Within r²SCAN, BeB2S4 (I-42m, No. 121) is found to have a unit cell volume of 195.7 Å³ and a number of atoms in the cell of 14. LaNi2Ga (P63/mmc, No. 194) was studied in PBEsol, where its unit-cell volume equals 141.6 Å³, its number of atoms in the cell equals 8 and its volume per atom equals 17.70 Å³. TmPd2Sb (Fm-3m) was studied in r²SCAN, where its cell volume V (16 atoms) equals 302.6 Å³. WZrMo2S8 (P-6m2, No. 187) was studied in GFN1-xTB (tight binding) (remark: doubtful: it relaxed to a cell whose proportions differ from the given one's by over 8%), where its unit cell volume equals 220.5 Å³ and its number of formula units Z equals 1. CaSiN2 (Pbca) was studied in HSE06, where its unit cell volume equals 771.8 Å³ and its number of atoms in the cell equals 64. Within CHGNet 0.3.0 (machine-learned potential), KRbAg2O4 (Amm2) is found to have a cell volume of 333.6 Å³, a number of atoms in the cell of 16 and a volume per atom of 20.85 Å³. Y2Sc3N5 (C2/m, No. 12) was studied in PBEsol, where its unit cell volume equals 249.5 Å³, its number of formula units Z equals 2 and its volume per atom equals 12.48 Å³. CsSrTeCl (P4/nmm, No. 129) was studied in r2SCAN+rVV10, where its cell volume (Z = 2) equals 306.3 Å³ and its volume per atom equals 38.29 Å³. Within PBE, NiCuSe2S2 (P2/m, No. 10) is found to have a unit cell volume of 106.9 Å³ and a number of atoms in the cell of 6. dicobalt silicide (P-62m, No. 189) was studied in r2SCAN+rVV10, where its unit cell volume equals 98.83 Å³, its number of formula units Z equals 3 and its volume per atom equals 10.98 Å³. Within MS-B86bl, Co3NiAl4 (Im-3m, No. 229) (remark: doubtful) is found to have a conventional cell volume (Z = 2) of 186.0 Å³. PbZnSeTe (R3m, No. 160) was studied in PBEsol, where its unit cell volume (hexagonal axes, 12 atoms) equals 304.1 Å³.